DFT results

According to r2SCAN meta-GGA, AgMgBeAlTe4 (I-4) has a r2SCAN high-frequency relative permittivity of 6.75.